DFT results

1. Pt-Pd-Cu compound Pt$_4$PdCu$_4$ [No. 139]: EAM (force field) volume of the unit cell (Z = 2) 236.1 Å³
2. hexagonal K$_3$Sb: DFT-PBEsol volume of the unit cell (Z = 2) 335.4 Å³, volume per atom 41.93 Å³
3. 3R-NbS2 [R3m]: r²SCAN+rVV10 cell volume (hexagonal axes) 177.6 Å³, number of formula units Z 3
4. Mn5Al2 [R-3m]: DFT-PBEsol (remark: doubtful) conventional cell volume (hexagonal axes, Z = 3) 238.2 Å³